Compound, Space group, Functional, Remark, Result
CaPtGa6, P4/mmm, MACE-MPA-0 (machine-learned potential), -, unit cell volume 157.6 Å³; number of formula units Z 1; volume per atom 19.70 Å³
Eu7O5(OH)4, R-3m, PBE, -, cell volume V (hexagonal axes) 865.2 Å³; number of atoms in the cell 60; volume per atom 14.42 Å³
Al4P3As, R3m, PET-MAD-S 1.6 (machine-learned potential), -, conventional cell volume (hexagonal axes) 506.4 Å³; number of formula units Z 3; volume per atom 21.10 Å³
KTaO3 (potassium metatantalate), R3m, MACE-MPA-0 (machine-learned potential), -, "cell volume (hexagonal axes, 15 atoms) 196.6 Å³; volume per atom 13.11 Å³"
ZrPt4Al3, R-3m, r2SCAN, -, unit cell volume (hexagonal axes) 379.0 Å³; number of formula units Z 3
Ta3HfO8, Pmmm, SevenNet-0 (machine-learned potential), -, unit-cell volume 146.9 Å³; number of atoms in the cell 12
TiTaSi4, Pmma, PBE, -, volume of the conventional unit cell 177.6 Å³; number of atoms in the cell 12; volume per atom 14.80 Å³
RbOH (rubidium hydroxide), Cmcm, PBE, -, conventional cell volume (Z = 4) 224.4 Å³
Y2CoRhAl4, Amm2, r2SCAN, -, unit-cell volume (16 atoms) 292.2 Å³; volume per atom 18.26 Å³
Pb2ZrTiS6, Amm2, PET-OMat-S (machine-learned potential), -, volume of the unit cell (20 atoms) 503.9 Å³
Hf2PdCu2, I4/mmm, HSE06, -, unit-cell volume 165.0 Å³; number of atoms in the cell 10
SiCl4 (silicon(IV) chloride), I-43m, rev-vdW-DF2, doubtful: two programs disagree under rev-vdW-DF2, unit cell volume 321.4 Å³; number of formula units Z 2; volume per atom 32.14 Å³
LiV2O4 spinel, -, PET-OMat-S (machine-learned potential), -, volume of the conventional unit cell 597.1 Å³; number of formula units Z 8
CdHgGeSiP4, I-4, LDA, -, unit cell volume 336.4 Å³; number of formula units Z 2; volume per atom 21.02 Å³
Rb2MgZn2Se4, C2/m, PBEsol, -, volume of the unit cell 462.7 Å³; number of formula units Z 2
HfTa2B4, Immm, r2SCAN, -, volume of the unit cell (14 atoms) 148.8 Å³; volume per atom 10.63 Å³
Al2B2P3As, P3m1, PBEsol, -, cell volume V (8 atoms) 129.7 Å³
RuNiCoGa, F-43m, HSE06, -, unit cell volume (Z = 4) 200.4 Å³; volume per atom 12.52 Å³
CdHg2SnTe4, I-4, CAM-B3LYP, -, conventional cell volume (Z = 2) 614.7 Å³
BiCuTe2, Pnma, r²SCAN+rVV10, -, unit cell volume 480.2 Å³; number of atoms in the cell 16
SrCu3, P63/mmc, PBEsol, -, volume of the conventional unit cell (8 atoms) 153.7 Å³
Y2Zr2O7 (yttrium zirconate), P-1, r2SCAN, -, cell volume 584.3 Å³; number of atoms in the cell 44
Ta4AlW5, P4/mmm, r2SCAN, -, volume of the unit cell 165.3 Å³; number of formula units Z 1
In2ZrBr6, Fm-3m, r²SCAN+rVV10, -, unit-cell volume 1135 Å³; number of formula units Z 4